DFT results

rev-vdW-DF2 run on FePTe3 [C2/m], sheet, 2 layers (remark: doubtful) finished: cleavage energy Ecl = 0.42 J m-2
PBEsol run on B1 In1 P1 Sb1 [P3m1] finished: lowest zone-center optical phonon frequency (negative if imaginary) = 27.69 cm^-1
rev-vdW-DF2 run on H3 Na1 Se2 [Cc] finished: magnetization M = 0.00 μB per atom
HSEsol run on Br5 Cs2 Pd1 [I4/mmm] finished: calculated direct band gap = 0.85 eV, ρ_calc = 4.35 g/cm^3, ΔE vs. competing phases = 3 meV atom⁻¹
GFN1-xTB (tight binding) run on δ-titanium nitride, ε = -3.6% along [110], all other strain components zero finished: lowest zone-center optical phonon frequency (negative if imaginary) = 284.5 cm^-1
LDA run on Cu1 Ni1 Sn1 [P3m1] finished: average DOS within approximately ±0.2 eV of the Fermi level = 0.540 states/eV per atom, avg. Fermi velocity vF = 5.846 10⁵ m/s
r²SCAN+rVV10 run on Bi2 Cl2 F2 O1 [C2/m], (001) facet finished: surface energy = 0.21 J m-2
r2SCAN run on szomolnokite (FeSO4·H2O) finished: ρ_calc = 3.10 g/cm^3, ΔE vs. competing phases = 4 meV atom⁻¹, energy of cohesion = 4.30 eV atom⁻¹ [experiment: density = 3 g/cm³ (szomolnokite)]
HSE06@PBE run on Pb2ZrSnO6 [P4mm] finished: calculated minimum direct energy gap = 3.762 eV
PBE+D3(BJ) run on Al1 B1 N1 Sb1 [R3m] finished: C33 = 261.5 GPa, C44 = 40.75 GPa, Hill-averaged Poisson ratio = 0.272, speed of sound (longitudinal, polycrystalline) = 6.240 km s⁻¹, shear sound speed (polycrystalline) = 3.491 km s⁻¹, Debye temperature from elastic constants = 474.6 K
the Bethe-Salpeter equation (on r²SCAN's bands, from G0W0's gap) run on O8 S3 [P1] finished: calculated optical gap (first bright exciton, based on the G₀W₀ band gap) = 3.73 eV
PBEsol run on WC-type NbN [P-6m2], +1% biaxial strain in the (11-20) plane (remark: doubtful) finished: bulk resistivity at room temperature = 33.0 μΩ cm [experiment: unstrained NbN (phase not stated): resistivity = 78 μΩ cm]